Computed values

formula	symmetry	theory	remark	result
monoclinic Si2Sb3	C2/m	r2SCAN+rVV10	-	total spin moment 0.00 μB/formula unit
orthorhombic TaPd2Se4	Pnma	r2SCAN+rVV10	-	total magnetic moment 0.00 μB/formula unit
tetragonal DyCoIn5	P4/mmm	DFT (r2SCAN)	4f moments left out	net magnetic moment 0.00 μB/formula unit
tetragonal TaRuCoIn	P4mm	DFT-PBE	doubtful	magnetic moment per formula unit 0.46 μB
monoclinic CaAs2	P2_1/m	DFT (r2SCAN)	-	magnetic moment 0.00 μB per formula unit
tetragonal AgI	-	r2SCAN+rVV10	-	magnetic moment 0.00 μB/formula unit
orthorhombic Fe2AsSb	Amm2	DFT-PBEsol	another spin order may be lower	magnetic moment 2.05 μB per formula unit
cubic Y12Fe6In	Im-3	DFT (r2SCAN)	-	total spin moment 8.97 μB per formula unit
rhombohedral CdHfF6	R-3	r2SCAN+U	-	magnetic moment 0.00 μB/formula unit
Mn2VGeN	I4/mcm	BEEF-vdW	another spin order may be lower	net magnetic moment 3.40 μB per formula unit
cubic Mo3Fe	Pm-3n	r2SCAN+rVV10	other calculations of this phase find no net moment	total magnetic moment per formula unit 2.52 μ_B
rhombohedral NaBiS2	R-3m	r2SCAN+rVV10	-	magnetic moment per formula unit 0.00 μB
rhombohedral Ca2Sn3O8	R-3m	r2SCAN+rVV10	-	total magnetic moment per formula unit 0.00 μ_B
rhombohedral CaMo6Se2S6	R-3	DFT (r2SCAN)	the magnetic order is undecided	total magnetic moment 1.36 μB/formula unit
monoclinic Cs2NaFe3O6	P2_1	DFT (r2SCAN)	-	net moment 0.00 μB/formula unit
MnFeCo3Ni3	P-4m2	revTPSS	another spin order may be lower	total magnetic moment 12.48 μB/formula unit
trigonal ScHf4Mo4Sn3B12	P-3m1	DFT-PBEsol	-	total spin moment 0.00 μB/formula unit
tetragonal Co2Pd5GaS2	I4/mmm	DFT (r2SCAN)	-	total magnetic moment 3.15 μB per formula unit
cubic C4H12Br4FeP	F-43m	DFT (r2SCAN)	other calculations of this phase find no net moment	total magnetic moment 5.00 μB/formula unit
trigonal MgMnBr6	P312	PBEsol+SOC	another spin order may be lower	total spin moment per formula unit 3.01 μB
tetragonal CePt2RhB	P4/mmm	v2-sregTM	another spin order may be lower	net magnetic moment 0.99 μB per formula unit
orthorhombic ReFeNi2	Cmcm	DFT (r2SCAN)	-	magnetic moment 0.00 μB/formula unit
KCrN2H2	R-3m	DFT (r2SCAN)	-	magnetic moment 0.00 μB/formula unit
SrCa2MgSn2	I-42d	DFT (r2SCAN)	-	total magnetic moment 0.00 μB/formula unit